| Crystal | Space group | Functional | Remark | Result |
|---|---|---|---|---|
| CuSn3O4 | Pmm2, No. 25 | r²SCAN+rVV10 | - | crystal density 5.978 g/cc; avg. NN distance rNN 2.051 angstrom; a 3.885 angstrom; b 7.345 angstrom; unit-cell parameter c 4.709 angstrom; mean distance d_avg of the 4 nearest atoms from the Cu site 1.936 angstrom |
| amorphous B-doped SiO2 (10 cation % B) | - | r²SCAN+rVV10 | a learned potential made the glass | volumetric mass density 2.16 g/cc |
| NiPd6InTe | C2/m, No. 12 | r2SCAN | - | crystal density 10.78 g/cc; signed distance to the hull of all other phases (positive above) 36 meV per atom; cohesive energy Ec 4.09 eV/atom; electronic DOS g(EF) 0.54 per eV per atom |
| Co3Sn4Ge3 | Im-3m, No. 229 | r2SCAN | - | crystal density 8.26 g/cc; signed distance to the hull of all other phases (positive above) 269 meV per atom; cohesive energy Ec 3.68 eV/atom; electronic DOS g(EF) 0.44 per eV per atom |
| W2Cd | Cmme, No. 67 | r2SCAN | - | crystal density 15.46 g/cc; cohesive energy Ec 5.43 eV/atom; electronic DOS g(EF) 0.272 per eV per atom |
| ScMnFe4 | F-43m | r2SCAN | - | crystal density 6.39 g/cc |
| NbVSi4 | P2, No. 3 | r2SCAN | - | crystal density 5.21 g/cc; signed distance to the hull of all other phases (positive above) 30 meV per atom; cohesive energy Ec 5.43 eV/atom; electronic DOS g(EF) 0.44 per eV per atom |
| HgAsP | Pna21, No. 33 | r2SCAN | - | crystal density 6.75 g/cc; cohesive energy Ec 2.22 eV/atom |
| Ag2MnCr2Se6 | C2/m | r2SCAN | - | crystal density 5.95 g/cc |
| CuScTiBSe2 | P3m1, No. 156 | r2SCAN | - | crystal density 5.24 g/cc; signed distance to the hull of all other phases (positive above) 566 meV per atom; cohesive energy Ec 4.72 eV/atom; electronic DOS g(EF) 0.41 per eV per atom |
| BaFe2TiO6 | R3m, No. 160 | r²SCAN+U | - | crystal density 5.49 g/cc; signed distance to the hull of all other phases (positive above) 27 meV per atom |
| non-crystalline Al₀.₅₇Ca₀.₄₃O₁.₀₅N₀.₁₆ | - | r²SCAN+rVV10 | a learned potential made the glass | mass per unit volume 2.960 g/cc; Young's modulus E 106.187 GPa; average coordination number of the cations 4.816; mean nearest-neighbour bond distance 2.103 angstrom; ΔE_form -2.994 eV/atom |